Simulation summary

1. ScVAsSe2 (R-3m): r2SCAN+rVV10 energy of formation -1.24 eV per atom
2. SnNb(PO4)2 (C2/m): r2SCAN meta-GGA volume 13.7 Å³ per atom
3. Ba1 F5 I1 Sn2 (#51), electrons in the conduction band: r2SCAN with spin–orbit coupling highest power factor over relaxation time (with a coefficient of at least 100 microvolt per K, 300 K) 3.5 ×10¹⁰ W/(m K² s)
4. K2LiSbS4 (I-42m): r2SCAN+rVV10 distance to the next valence band 0.00 eV
5. Cs2 Pd3 S4 (#69): r2SCAN with spin–orbit coupling (remark: The undoped crystal's own electrons and holes change the coefficient by 10 μV/K or more up to 10¹⁸ per cm³ at 900 K, and the second set's often at heavier doping and lower temperature too. Those values hang on the gap, and on giving electrons and holes the same relaxation time. r2SCAN usually makes a gap too narrow. HSE06 gives these bands a gap of 2.35 eV) undoped Seebeck coefficient (a, 900 K) -655 μV/K, undoped Seebeck coefficient (b, 900 K) -747 μV/K, undoped Seebeck coefficient (c, 900 K) -501 μV/K
6. AlN (aluminum nitride), B_Al-V_N pair: r2SCAN meta-GGA (remark: B_Al–v_N can rearrange into a lower defect) metastable transition level above valence band (-1/-2) 4.95 eV
7. Ge4 Mn3 Ru1 Y2 (#115), 99Ru Mössbauer spectrum: r2SCAN meta-GGA isomer shift against Ru metal (Ru) -0.43 mm/s, quadrupole coupling (Ru) 0.00 mm/s, field gradient Vzz (Ru) 0.057 ×10²¹ V/m², field gradient's asymmetry (Ru) 0.00
8. SrVS3 (Pm-3m), on the lattice of SrSiS3: r2SCAN meta-GGA elastic constant C44 38.89 GPa, largest spin moment on one atom 1.145 μB, Poisson's ratio (Hill average) 0.404
9. CuTiF₆ (copper(II) hexafluorotitanate) (#139): r2SCAN meta-GGA electron mass (in the ab plane) 0.92 m_e
10. In2 S1 Se3 Zn1 (#1): r2SCAN with spin–orbit coupling undoped conductivity over relaxation time (900 K) 0.00041 ×10¹⁸ per Ω m s
11. Ga1 Pt9 Zn2 (#123): r2SCAN meta-GGA volume 14.8 Å³ per atom
12. S1 Se3 W2 (#187): r2SCAN with spin–orbit coupling valence spin splitting 0.00 meV, conduction spin splitting 17 meV